Simulation summary

Task: estimate the r2SCAN meta-GGA result for Mg2PtZn3 [R-3m].
Answer: average QTAIM atomic volume of Mg 6.4 Å^3, average QTAIM atomic volume of Pt 29.6 Å^3 and average QTAIM atomic volume of Zn 17.7 Å^3

Q: What does HSE06 hybrid DFT give for SnCdBeO₄ [P4̄2₁m]?
A: The E − E(I4̄ ordering) is 154.0 meV atom⁻¹.

Task: estimate the LC-ωPBE result for Cd2Hg2ZnSe5 [Cm].
Answer: computed energy band gap 5.36 eV

Q: What does PBEsol+SOC give for Sn₂VS₂Te₂Se₂ [C2/m]?
A: The net spin moment is 0.10 μB per atom.

Q: What does r2SCAN meta-GGA give for Y5PtGa2 [Pbam]?
A: The width of the photon-energy range with hyperbolic dispersion is 0.00 eV and the absorptive part ε2 of the interband dielectric function averaged from 800 to 2500 nm is 34.

Q: What does DFT (PBEsol) give for BiLi₂SbS₄ [P2/m]?
A: The lowest zone-center optical phonon frequency (negative if imaginary) is 22.42 cm-1.

Q: What does r2SCAN+rVV10 give for Mo₃Ga(100) (Pm3̄n) deposited on CdAs₂O₆(101̄2) (P3̄1m)?
A: The shortest distance across the interface is 2.03 Å and the interface dipole is -1.20 eV.

Task: estimate the r2SCAN meta-GGA result for GaPt₃La₃ [C2/m].
Answer: mean Bader charge on lanthanum atoms 1.50 e, mean Bader charge on platinum atoms -1.54 e and mean Bader charge on gallium atoms 0.14 e